According to r2SCAN+rVV10, PoI [C2/m] has an energy above the convex hull of 12 meV atom⁻¹, a cohesive energy (E$_{coh}$) of 2.10 eV/atom, a density of 6.80 g/cm^3 and a formation enthalpy with spin-orbit coupling of -0.126 eV/atom.
According to r2SCAN, strontium orthogermanate (Sr$_{2}$GeO$_{4}$) [Pnma] has an energy above the convex hull of 23 meV atom⁻¹, a cohesive energy (E$_{coh}$) of 5.41 eV/atom and a density of 4.96 g/cm^3.
Experiment gives Al2O3 (corundum, R-3c) a cohesive energy of 731 kcal/mol. Experiment gives Al2O3 (phase not stated) a density of 4 g/cm³ (fiber). According to r2SCAN, alumina (Al$_{2}$O$_{3}$) [C2/m] has an energy above the convex hull of 53 meV atom⁻¹, a cohesive energy (E$_{coh}$) of 6.40 eV/atom and a density of 3.68 g/cm^3.
At the r2SCAN+rVV10 level, BaSrMgTe3 [Pnma] shows an energy above the convex hull of 31 meV atom⁻¹, a cohesive energy (E$_{coh}$) of 3.95 eV/atom, a density of 4.95 g/cm^3 and a formation enthalpy with spin-orbit coupling of -1.692 eV/atom.
According to r2SCAN+rVV10, Cs$_{2}$PuBr$_{2}$Cl$_{4}$ [I4/mmm] has an energy above the convex hull of 28 meV atom⁻¹, a cohesive energy (E$_{coh}$) of 3.67 eV/atom, a density of 4.48 g/cm^3 and a formation enthalpy with spin-orbit coupling of -2.186 eV/atom.
At the r2SCAN+rVV10 level, Cs4PuO5 [I4] shows an energy above the convex hull of 15 meV atom⁻¹, a cohesive energy (E$_{coh}$) of 4.29 eV/atom, a density of 6.08 g/cm^3 and a formation enthalpy with spin-orbit coupling of -2.231 eV/atom.
At the r2SCAN+rVV10 level, Rb$_{3}$Tl$_{3}$MgCl$_{8}$ [R$\bar{3}$m] shows an energy above the convex hull of 57 meV atom⁻¹, a cohesive energy (E$_{coh}$) of 3.27 eV/atom, a density of 3.82 g/cm^3 and a formation enthalpy with spin-orbit coupling of -1.775 eV/atom.
According to r2SCAN+rVV10, La$_{3}$AsS$_{6}$ [Cmc2$_{1}$] has an energy above the convex hull of 69 meV atom⁻¹, a cohesive energy (E$_{coh}$) of 5.32 eV/atom and a density of 4.20 g/cm^3.
According to r2SCAN, Ba$_{3}$Lu$_{2}$O$_{5}$S [P4/mmm] has an energy above the convex hull of 19 meV atom⁻¹, a cohesive energy (E$_{coh}$) of 6.11 eV/atom and a density of 6.86 g/cm^3.
At the r2SCAN level, MgCrVS$_{4}$ [Imma] shows an energy above the convex hull of 31 meV atom⁻¹, a cohesive energy (E$_{coh}$) of 4.37 eV/atom and a density of 3.18 g/cm^3.
At the r2SCAN level, LaCuSnSe$_{3}$ [Pnma] shows an energy above the convex hull of 58 meV atom⁻¹, a cohesive energy (E$_{coh}$) of 4.25 eV/atom, a density of 6.15 g/cm^3 and a formation enthalpy with spin-orbit coupling of -1.136 eV/atom.
At the r2SCAN+U level, Li$_{3}$Mn$_{2}$Cr$_{2}$O$_{8}$ [P$\bar{1}$] shows an energy above the convex hull of 32 meV atom⁻¹ and a density of 4.29 g/cm^3.
At the r2SCAN+rVV10 level, C$_{13}$H$_{13}$F$_{2}$IN$_{2}$ [P$\bar{1}$] shows an energy above the convex hull of 290 meV atom⁻¹, a cohesive energy (E$_{coh}$) of 4.78 eV/atom, a density of 1.92 g/cm^3 and a formation enthalpy with spin-orbit coupling of -0.153 eV/atom.
According to r2SCAN+rVV10, NiP$_{2}$Se$_{6}$ [C2] has an energy above the convex hull of 45 meV atom⁻¹, a cohesive energy (E$_{coh}$) of 3.27 eV/atom and a density of 4.68 g/cm^3.
According to r2SCAN+U, CaMgMnCl$_{6}$ [P4$_{2}$nm] has an energy above the convex hull of 27 meV atom⁻¹ and a density of 2.52 g/cm^3.
At the r2SCAN+U level, Sr$_{2}$VMoO$_{6}$ [I4/mmm] shows an energy above the convex hull of 23 meV atom⁻¹ and a density of 5.68 g/cm^3.
At the r2SCAN level, Sr$_{4}$Sb$_{2}$O$_{9}$ [P2$_{1}$/c] shows an energy above the convex hull of 11 meV atom⁻¹, a cohesive energy (E$_{coh}$) of 5.05 eV/atom, a density of 5.69 g/cm^3 and a formation enthalpy with spin-orbit coupling of -2.521 eV/atom.
According to r2SCAN, CaSnB12 [Fm-3m] has an energy above the convex hull of 104 meV atom⁻¹, a cohesive energy (E$_{coh}$) of 5.82 eV/atom, a density of 3.31 g/cm^3 and a formation enthalpy with spin-orbit coupling of -0.132 eV/atom.
According to r2SCAN+rVV10, InSnO$_{2}$F [P4mm] has an energy above the convex hull of 100 meV atom⁻¹, a cohesive energy (E$_{coh}$) of 4.44 eV/atom, a density of 6.22 g/cm^3 and a formation enthalpy with spin-orbit coupling of -1.894 eV/atom.
As measured, SnO2 (P42/mnm) has a formation enthalpy of -577.6 kJ/mol (298 K). As measured, SnO2 (cassiterite, P42/mnm) has a density of 6.95 g/cm³ (single crystal). As measured, SnO2 (tetragonal, P42/mnm) has a cohesive energy of 4.7372 eV per atom (0 K). According to r2SCAN, tin dioxide (SnO$_{2}$) [I4/m] has an energy above the convex hull of 107 meV atom⁻¹, a cohesive energy (E$_{coh}$) of 4.74 eV/atom, a density of 5.53 g/cm^3 and a formation enthalpy with spin-orbit coupling of -1.754 eV/atom.
According to r2SCAN+rVV10, LaY2ScSe6 [R3] has an energy above the convex hull of 90 meV atom⁻¹, a cohesive energy (E$_{coh}$) of 5.44 eV/atom and a density of 4.87 g/cm^3.
According to r2SCAN+U, La$_{4}$CoO$_{8}$ [Cmmm] has an energy above the convex hull of 66 meV atom⁻¹ and a density of 6.88 g/cm^3.
According to r2SCAN, K$_{3}$PmTm$_{2}$O$_{6}$ [C2/m] (remark: 4f levels left out) has an energy above the convex hull of 9 meV atom⁻¹ and a density of 6.02 g/cm^3.
According to r2SCAN+rVV10, Cs$_{3}$TeF [Pm$\bar{3}$m] has an energy above the convex hull of 0.0 meV atom⁻¹, a cohesive energy (E$_{coh}$) of 3.12 eV/atom, a density of 4.70 g/cm^3 and a formation enthalpy with spin-orbit coupling of -1.969 eV/atom.
At the r2SCAN level, AgCu$_{3}$O$_{2}$ [R$\bar{3}$m] shows an energy above the convex hull of 77 meV atom⁻¹, a cohesive energy (E$_{coh}$) of 3.81 eV/atom and a density of 6.48 g/cm^3.
According to r2SCAN+U+rVV10, manganese tetrafluoride (MnF$_{4}$) [C2/c] has an energy above the convex hull of 12 meV atom⁻¹ and a density of 3.80 g/cm^3.
According to r2SCAN+rVV10, Ra$_{2}$Cu$_{2}$ThSe$_{5}$ [C2/m] has an energy above the convex hull of 0.0 meV atom⁻¹, a cohesive energy (E$_{coh}$) of 4.78 eV/atom, a density of 7.30 g/cm^3 and a formation enthalpy with spin-orbit coupling of -1.632 eV/atom.
According to r2SCAN+rVV10, C14H10BrNS [No. 2] has an energy above the convex hull of 225 meV atom⁻¹, a cohesive energy (E$_{coh}$) of 5.19 eV/atom and a density of 1.74 g/cm^3.
According to r2SCAN+U, barium cobalt vanadate (BaCo$_{2}$V$_{2}$O$_{8}$) [I4$_{1}$/acd] has an energy above the convex hull of 0.0 meV atom⁻¹ and a density of 4.93 g/cm^3.
According to r2SCAN+rVV10, C$_{14}$H$_{20}$O$_{2}$ [P2$_{1}$/c] has an energy above the convex hull of 141 meV atom⁻¹, a cohesive energy (E$_{coh}$) of 4.63 eV/atom and a density of 1.16 g/cm^3.
At the r2SCAN level, DyCd2SbO6 [R3] (remark: 4f levels left out) shows an energy above the convex hull of 6 meV atom⁻¹, a density of 7.64 g/cm^3 and a formation enthalpy with spin-orbit coupling of -2.089 eV/atom.
At the r2SCAN+rVV10 level, Cs$_{2}$LiAuCl$_{6}$ [I4/mmm] shows an energy above the convex hull of 14 meV atom⁻¹, a cohesive energy (E$_{coh}$) of 3.09 eV/atom, a density of 4.07 g/cm^3 and a formation enthalpy with spin-orbit coupling of -1.610 eV/atom.